Calculated properties

Q: What does HSE06+SOC give for electrons in Ba2Cu2S3 in C2/m?
A: The maximum PF/τ at room temperature is 5.6 ×10¹⁰ W/(m K² s), the maximum PF/τ at 600 K is 16 ×10¹⁰ W/(m K² s) and the maximum PF/τ at 900 K is 29 ×10¹⁰ W/(m K² s).

Task: estimate the r2SCAN result for orthorhombic ordered Mg0.5Zn0.5Al2As2Te in #31.
Answer: E_f -0.63 eV per atom

Q: What does PBEsol+DMFT give for tetragonal CrPt6Sb in #123?
A: The largest paramagnetic-state d-shell local moment at long times is 3.955 Bohr magnetons and the largest equal-time local magnetic moment of any d shell is 4.103 Bohr magnetons.

Q: What does r2SCAN give for tetragonal ordered SrAg2In0.5Ga1.5 in #115?
A: The magnitude of CQ(In) is 165 MHz and the maximum indium nuclear quadrupole resonance (NQR) frequency is 27.4 MHz.